{"formula": "Ag2CaBa2", "sg": "P4/mbm", "case": "neutral V_Ca defect, calcium chemical potential at its upper limit", "xc": "r2SCAN", "ΔE_f [eV]": 0.59}
{"formula": "SnCrInCl6", "sg": "P312", "xc": "r2SCAN+U+rVV10", "hole effective mass in the ab plane [m₀]": 1.4, "c-axis hole effective mass [m₀]": 3.4}
{"formula": "ordered Rb0.5K0.5O", "sg": "C2/c", "xc": "PET-MAD-S 1.6+D3(BJ) (machine-learned potential)", "lowest optical-branch frequency at the BZ center (negative for an imaginary mode) [cm-1]": 67.81}
{"formula": "Ba4InO2", "sg": "Ima2", "xc": "r2SCAN+rVV10", "electric field gradient V_zz at In [×10²¹ V/m²]": 10.8, "EFG asymmetry parameter η at the In site": 0.52, "unsigned quadrupole coupling constant (QCC) of In [MHz]": 202, "highest nuclear quadrupole resonance frequency of indium [MHz]": 32.8}
{"formula": "AgHoTe2", "sg": "P-421m", "case": "hole-type charge carriers", "xc": "r2SCAN+SOC", "remark": "The undoped crystal's own electrons and holes change the coefficient by 10 μV/K or more up to 10¹⁸ per cm³ at 900 K, and the second set's often at heavier doping and lower temperature too. Those values hang on the gap, and on giving electrons and holes the same relaxation time. r2SCAN usually makes a gap too narrow. In the DFT code and without spin-orbit coupling, HSE06 gives these bands a gap of 1.42 eV", "Seebeck coefficient (1e+18 cm⁻³ doping, 900 K) [μV/K]": 589, "Seebeck coefficient (1e+19 cm⁻³ doping, 900 K) [μV/K]": 421, "Seebeck coefficient (1e+20 cm⁻³ doping, 900 K) [μV/K]": 238, "Seebeck coefficient (1e+21 cm⁻³ doping, 900 K) [μV/K]": 110}
{"formula": "Hf4CN3", "sg": "Cmmm", "case": "in the unit cell of Ti4CN3", "xc": "vdW-DF3-opt1", "calculated energy band gap [eV]": 0.00}
{"formula": "Co2PdTe3", "sg": "P21/m", "xc": "r2SCAN+rVV10", "plasma energy ħω_p [eV]": 2.52, "root mean square (RMS) electron velocity on the Fermi surface [×10⁵ m/s]": 3.25, "ρλ [×10⁻¹⁶ Ω m²]": 27.4, "minimum plasma energy ħω_p [eV]": 1.34, "maximum plasma frequency [eV]": 3.31, "resistivity scaling figure of merit ρλ for the best axis [×10⁻¹⁶ Ω m²]": 16.7}
{"formula": "PaCu6O8Cl", "sg": "Fm-3m", "xc": "r2SCAN shifted to the HSE06 gap", "static index of refraction (electronic only)": 2.23, "high-frequency relative permittivity": 4.99, "589 nm refractive index": 2.37, "reciprocal dispersive power": 10, "photon energy at which the direct absorption coefficient reaches 1 μm⁻¹ [eV]": 3.31, "calculated absorption onset relative to the band gap [eV]": 0.21}
{"formula": "HfSe3", "sg": "P21/m", "xc": "r2SCAN+rVV10 and r2SCAN", "hole Fröhlich coupling constant": 0.547, "hole polaron stabilization energy [meV]": 12, "polaron-renormalized hole effective mass [m₀]": 0.68, "effective longitudinal optical phonon frequency [meV]": 22}
{"formula": "ZnCu6O8", "sg": "Fm-3m", "xc": "r2SCAN", "unscreened free-carrier plasma energy ħω_p [eV]": 1.54, "solar absorptance of an opaque sample [%]": 70, "luminous transmittance of a 10 nm thick film [%]": 54, "mean interband ε″ (800–2500 nm)": 8.9}
{"formula": "BaMoO3(100) on top of Nb3B4(001)", "xc": "r2SCAN+rVV10", "work per unit area to separate the interface into two free surfaces [J/m²]": 3.39, "minimum interfacial distance [angstrom]": 2.06, "Φ(BaMoO3) − Φ(Nb3B4) [eV]": -0.753}
{"formula": "Co2Mn", "sg": "Fd-3m", "xc": "PBEsol", "lowest optical-branch frequency at the BZ center (negative for an imaginary mode) [cm-1]": 146.5}